DFT results

dinickel boride (211) [I4/mcm] on top of GST124(0001) [R-3m] by r2SCAN+rVV10 -> minimum interfacial distance 2.45 Å, interfacial dipole shift 0.880 eV
titanium diboride (0001) [P6/mmm] on top of calcium carbonate (0001) [R-3c] by r2SCAN+rVV10 -> minimum interfacial distance 1.96 Å, interfacial dipole shift 4.56 eV
dihafnium sulfide (10-12) [P63/mmc] on top of scandium tantalate (11-1) [P2/c] by r2SCAN+rVV10 -> minimum interfacial distance 2.08 Å, interfacial dipole shift 0.34 eV
titanium diselenide (0001) [P-3m1] on top of Pt2Ge3(100) [Pnma] by r2SCAN+rVV10 -> minimum interfacial distance 2.61 Å, contact potential difference 0.744 eV
tantalum diboride (10-12) [P6/mmm] on top of bismuth oxyselenide (101) [I4/mmm] by r2SCAN+rVV10 -> minimum interfacial distance 1.84 Å
P63/mmc Ti2GaN(10-11) on I-42m Cu2CdSiTe4(001) by r2SCAN+rVV10 -> minimum interfacial distance 2.51 Å, interfacial dipole shift -0.314 eV
aluminum(111) [Fm-3m] on top of CaPdF6(01-12) [R-3] by r2SCAN+rVV10 -> minimum interfacial distance 1.67 Å, interfacial dipole shift -2.87 eV
Mg4Ta2O9(0001) [P-3c1] on top of boron nitride (111)B [F-43m] by r2SCAN+rVV10 -> minimum interfacial distance 1.41 Å
I-42d MgGeAs2(100) on P-4m2 AlInP2(001) [zincblende (100)], fit 4 by r2SCAN+rVV10 -> minimum distance across the interface 2.42 Å
Ag3Sn(100) [Pmmn] on top of barium zinc fluoride (110) [Cmc21] by r2SCAN+rVV10 -> minimum interfacial distance 2.19 Å, interfacial dipole shift 0.00 eV
copper monotelluride (001) [Pmmn] on top of antimony selenide (101) [Pnma] by r2SCAN+rVV10 -> minimum interfacial distance 3.56 Å, interfacial dipole shift -0.12 eV
Ti3Se4(10-10) [P63/m] on top of TiPtGe(110) [F-43m] by r2SCAN+rVV10 -> minimum interfacial distance 2.52 Å, interfacial dipole shift -0.545 eV
LiTl(100) [Pm-3m] on top of hafnium oxide (10-1) [P21/c] by r2SCAN+rVV10 -> minimum interfacial distance 1.79 Å, interfacial dipole shift 0.12 eV
Pd7Se4(100) [P21212] on top of copper cadmium tin sulfide (103) [I-42m] by r2SCAN+rVV10 -> minimum interfacial distance 2.36 Å
tantalum dioxide (101) [P42/mnm] on top of calcium monophosphide (10-10) [P-62m], coincidence cell 2 by r2SCAN+rVV10 -> minimum interfacial distance 2.26 Å, interfacial dipole shift 0.735 eV
Fd-3m LaRu2(110) on Pbam Bi2Al4O9(010) by r2SCAN+rVV10 -> minimum interfacial distance 2.26 Å, interfacial dipole shift 0.362 eV